According to r2SCAN meta-GGA, RhFeCaGe2 (space group I-4m2) has a bulk modulus B of 100 GPa.

According to r²SCAN+U, TiCeO4 (space group I41/amd) has a bulk modulus B of 160 GPa.